{"compound": "Bi6TeO12", "space_group": "R-3, #148", "system": "temperature: 300", "method": "Boltzmann equation in r2SCAN+rVV10", "directionally averaged lattice thermal conductivity κ_L at 300 K from the r2SCAN phonon BTE [W/(m K)]": 2.48, "κ_lat along the lowest-conductivity axis (T = 300 K, BTE, r²SCAN) [W/(m K)]": 2.01, "highest-to-lowest directional ratio of lattice thermal conductivity κ_l at 300 K obtained by solving the BTE with r2SCAN force constants": 1.71, "average phonon linewidth-to-frequency ratio at 300 K from the Boltzmann transport equation with r2SCAN [%]": 3.44, "wave-like tunneling fraction of the lattice thermal conductivity at 300 K from the Boltzmann transport equation with r2SCAN [%]": 15.51}
{"compound": "TiCu4Se4", "space_group": "R3m, #160", "system": "temperature: 300", "method": "Boltzmann equation in r2SCAN", "directionally averaged lattice thermal conductivity κ_L at 300 K from the r2SCAN phonon BTE [W/(m K)]": 1.98, "κ_lat along the lowest-conductivity axis (T = 300 K, BTE, r²SCAN) [W/(m K)]": 1.60, "highest-to-lowest directional ratio of lattice thermal conductivity κ_l at 300 K obtained by solving the BTE with r2SCAN force constants": 1.35, "average phonon linewidth-to-frequency ratio at 300 K from the Boltzmann transport equation with r2SCAN [%]": 4.44, "wave-like tunneling fraction of the lattice thermal conductivity at 300 K from the Boltzmann transport equation with r2SCAN [%]": 5.92}
{"compound": "wurtzite gallium antimonide", "space_group": "P6_3mc, #186", "system": "temperature: 300", "method": "Boltzmann equation in r2SCAN", "directionally averaged lattice thermal conductivity κ_L at 300 K from the r2SCAN phonon BTE [W/(m K)]": 29.53, "κ_lat along the lowest-conductivity axis (T = 300 K, BTE, r²SCAN) [W/(m K)]": 26.99, "highest-to-lowest directional ratio of lattice thermal conductivity κ_l at 300 K obtained by solving the BTE with r2SCAN force constants": 1.14, "average phonon linewidth-to-frequency ratio at 300 K from the Boltzmann transport equation with r2SCAN [%]": 0.51, "wave-like tunneling fraction of the lattice thermal conductivity at 300 K from the Boltzmann transport equation with r2SCAN [%]": 0.10, "experimental value": "GaSb (cubic, F-43m): thermal conductivity 0.35 W/(cm K) (298 K)"}
{"compound": "germanium arsenide", "space_group": "Pbam, #55", "system": "temperature: 300", "method": "Boltzmann equation in r2SCAN", "directionally averaged lattice thermal conductivity κ_L at 300 K from the r2SCAN phonon BTE [W/(m K)]": 15.46, "lattice thermal conductivity along the least conductive direction at 300 K (r2SCAN) [W/(m K)]": 4.21, "κ_L,max/κ_L,min (r2SCAN, 300 K)": 7.9, "r2SCAN average phonon linewidth-to-frequency ratio at 300 K [%]": 0.4, "wave-like tunneling fraction of the lattice thermal conductivity at 300 K from the Boltzmann transport equation with r2SCAN [%]": 0.34}
{"compound": "B4 magnesium sulfide", "system": "temperature: 300", "method": "Boltzmann equation in r2SCAN+rVV10", "directionally averaged lattice thermal conductivity κ_L at 300 K from the r2SCAN phonon BTE [W/(m K)]": 38.70, "minimum over directions of the lattice thermal conductivity (LTC) at 300 K using r²SCAN with a dispersion correction [W/(m K)]": 37.8, "highest-to-lowest directional ratio of lattice thermal conductivity κ_l at 300 K obtained by solving the BTE with r2SCAN force constants": 1.07, "average phonon linewidth-to-frequency ratio at 300 K from the Boltzmann transport equation with r2SCAN [%]": 0.66, "wave-like tunneling fraction of the lattice thermal conductivity at 300 K from the Boltzmann transport equation with r2SCAN [%]": 0.20}
{"compound": "Ge2SeS", "space_group": "Pmc21", "system": "temperature: 300", "method": "Boltzmann equation in r2SCAN+rVV10", "directionally averaged lattice thermal conductivity κ_L at 300 K from the r2SCAN phonon BTE [W/(m K)]": 4.56, "κ_lat along the lowest-conductivity axis (T = 300 K, BTE, r²SCAN) [W/(m K)]": 1.55, "highest-to-lowest directional ratio of lattice thermal conductivity κ_l at 300 K obtained by solving the BTE with r2SCAN force constants": 5.76, "average phonon linewidth-to-frequency ratio at 300 K from the Boltzmann transport equation with r2SCAN [%]": 1.23, "wave-like tunneling fraction of the lattice thermal conductivity at 300 K from the Boltzmann transport equation with r2SCAN [%]": 1.71}
{"compound": "Pt5Pd3Se8", "space_group": "P-4, #81", "system": "temperature: 300, grain: 50", "method": "Boltzmann equation in r2SCAN", "directionally averaged lattice thermal conductivity κ_L at 300 K from the r2SCAN phonon BTE [W/(m K)]": 12.11, "κ_lat along the lowest-conductivity axis (T = 300 K, BTE, r²SCAN) [W/(m K)]": 11.14, "highest-to-lowest directional ratio of lattice thermal conductivity κ_l at 300 K obtained by solving the BTE with r2SCAN force constants": 1.13, "average phonon linewidth-to-frequency ratio at 300 K from the Boltzmann transport equation with r2SCAN [%]": 0.48, "wave-like tunneling fraction of the lattice thermal conductivity at 300 K from the Boltzmann transport equation with r2SCAN [%]": 0.89, "average lattice thermal conductivity at 300 K for a grain size of 50 nm (r2SCAN) [W/(m K)]": 3.6}
{"compound": "CdGa4As4S", "space_group": "I-4", "system": "temperature: 300", "method": "Boltzmann equation in r2SCAN+rVV10", "directionally averaged lattice thermal conductivity κ_L at 300 K from the r2SCAN phonon BTE [W/(m K)]": 6.97, "minimum over directions of the lattice thermal conductivity (LTC) at 300 K using r²SCAN with a dispersion correction [W/(m K)]": 6.73, "highest-to-lowest directional ratio of lattice thermal conductivity κ_l at 300 K obtained by solving the BTE with r2SCAN force constants": 1.05, "average phonon linewidth-to-frequency ratio at 300 K from the Boltzmann transport equation with r2SCAN [%]": 1.21, "wave-like tunneling fraction of the lattice thermal conductivity at 300 K from the Boltzmann transport equation with r2SCAN [%]": 1.97}